Simulation summary

Cu(C4H4N2)(SCN) [P21], H vacancy, site 2a at 0.38 0.57 0.39 by r2SCAN+rVV10 with HSE06 band edges → zero phonon line (hole capture at charge -1) 1.64 eV, relaxation energy (hole capture at charge -1) 0.45 eV, emission peak if radiative (hole capture at charge -1) 1.19 eV
Ti3Pt3Ge2Si [Imm2], +1.6% biaxial strain in (001), no Poisson relaxation by HSE06 → calculated band gap 1.58 eV
TlReOCl4 [C2/m] by HSE06 → calculated layer band gap 1.10 eV
Sr2RhPdSn4 [Amm2] by r2SCAN (remark: metallic, and in good metals electrons carry most of the heat) → bulk over shear modulus 2.21, longitudinal sound speed 3.62 km/s, transverse sound speed 1.92 km/s, mean sound speed 2.15 km/s, Debye temperature 219 K, minimum lattice thermal conductivity 0.49 W/(m K)
Zn4SSeTe2 [Amm2] by PET-OMat-S (machine-learned potential) → lowest optical phonon at the zone centre (negative if imaginary) 42.04 cm⁻¹
green phase BaGd2CuO5 by r2SCAN+U → nearest neighbours (Cu–O) 1.98 Å, nearest neighbours (Gd–O) 2.32 Å, nearest neighbours (Ba–O) 2.61 Å
Li8TaO6 [P-1] by r2SCAN → highest phonon frequency 776 cm-1, highest longitudinal phonon frequency at gamma 771 cm-1, mean phonon frequency 408 cm-1, Debye temperature of the mean phonon frequency 783 K, widest phonon gap 15 cm-1, zero point energy 75.9 meV/atom
BaS3 [P-421m], nitrogen substituting for sulfur (N_S), 4e site (0.18, 0.68, 0.48) by HSE06 → transition level above valence band (+1/0) 0.49 eV, transition level below conduction band (+1/0) 1.98 eV, transition level above valence band (0/-1) 1.81 eV, transition level below conduction band (0/-1) 0.66 eV
CaZnSi [C2/m], fixed CaZnAl cell by WC → density of states within about 0.2 eV of the Fermi level 0.303 states/eV per atom
RuIrGa2 [Fm-3m] by r2SCAN → absorption of a small sphere in water (400 to 700 nm) 14 μm²/μm³, absorption of a small sphere in water (700 to 1350 nm) 12 μm²/μm³
cobalt monosilicide (100)/RbLaS2 (10-14) interface by r2SCAN+rVV10 → shortest distance across 2.31 Å, interface dipole 1.41 eV
6H-BaTcO3 [P63/mmc] by r2SCAN → highest phonon frequency 740 cm-1, mean phonon frequency 312 cm-1, Debye temperature of the mean phonon frequency 599 K, widest phonon gap 34 cm-1, zero point energy 58.0 meV/atom, isochoric specific heat at 298 K 0.355 J/(g K)
Bi2O2Se [I4/mmm], +2% biaxial strain parallel to (100) by r2SCAN → lowest optical phonon at the zone centre (negative if imaginary) -46.39 cm⁻¹
KCuCrCl6 [C2] by HSE06 → sizes of the largest moments within atomic spheres (Cr) 2.73 μB, sizes of the largest moments within atomic spheres (Cu) 0.68 μB
FeNi6 [R-3] by EAM (force field) (remark: without LO-TO splitting) → highest zone-center phonon frequency 354 cm⁻¹
Cs2NaYI6 [Fm-3m] by r2SCAN+rVV10 shifted to the HSE06 gap → onset of direct absorption at 10 per μm 4.52 eV, direct absorption at 589 nm 0.00 per μm, efficiency of an ideal solar cell 0.5 μm thick by direct absorption 0.0 %